At the r2SCAN meta-GGA level, calcium ruthenium germanide (CaRu₂Ge₂) (space group No. 70) shows a states at the Fermi level per eV per atom of its element (Ca 3d) of 0.049, a states at the Fermi level per eV per atom of its element (Ru 4d) of 0.37, a states at the Fermi level per eV per atom of its element (Ge 4s) of 0.006 and a states at the Fermi level per eV per atom of its element (Ge 4p) of 0.077.